First-principles data

| compound | symmetry | case | functional | result |
|---|---|---|---|---|
| ZrSc2Pt3Pd3In3 | Imm2, orthorhombic | -1% biaxial strain in the (100) plane | r²SCAN | lowest optical phonon at the zone centre (negative if imaginary) 11.99 cm⁻¹ |
| SrLaGaS4 | P2_1/m, monoclinic | - | r²SCAN+rVV10 | field gradient Vzz (Sr) -3.35 ×10²¹ V/m²; field gradient's asymmetry (Sr) 0.34; quadrupole coupling size (Sr) 24.7 MHz; highest NQR line (Sr) 4.07 MHz; field gradient Vzz (La) -10.9 ×10²¹ V/m²; field gradient's asymmetry (La) 0.88 |
| CH10AlFN2O6P2 | Cmcm | - | r²SCAN+rVV10 | electrons per atom (filled shells, N 2p) 4.3; band centre from the valence band top (filled shells, N 2p) -6.02 eV; electrons per atom (filled shells, H 1s) 0.5; band centre from the valence band top (filled shells, H 1s) -5.99 eV; electrons per atom (filled shells, Al 3p) 0.7; band centre from the valence band top (filled shells, Al 3p) -4.90 eV |
| Rb2SrCd2S4 | C2/m, monoclinic | - | r²SCAN+rVV10 | field gradient Vzz (Rb) -0.44 ×10²¹ V/m²; field gradient's asymmetry (Rb) 0.20; quadrupole coupling size (Rb) 1.41 MHz; highest NQR line (Rb) 0.708 MHz; field gradient Vzz (Sr) 8.00 ×10²¹ V/m²; field gradient's asymmetry (Sr) 0.18 |